* Pt4Ag4Hg in I4/mmm: DFT-r2SCAN unit cell volume (18 atoms) 298.1 Å³
* hcp Tl: DFT-r2SCAN unit cell volume (2 atoms) 60.30 Å³
* CaH2 in #225: SCAN+rVV10 unit cell volume 157.6 Å³, number of formula units Z 4, volume per atom 13.13 Å³
* Cd6Se5Te in #8: DFT-PBEsol unit cell volume (Z = 2) 698.0 Å³
* Mo5N6Ta in #12: MACE-MPA-0 (machine-learned potential) unit cell volume (24 atoms) 243.8 Å³
* CaRb2Se4Sn2 in #12: DFT-PBEsol unit cell volume (Z = 2) 559.4 Å³
* BaH6Na2Sr in #146: DFT-r2SCAN unit cell volume (hexagonal axes) 469.8 Å³, number of atoms in the cell 30
* Ta12TiW2Zr in #202: CHGNet 0.3.0 (machine-learned potential) unit cell volume 1184 Å³, number of atoms in the cell 64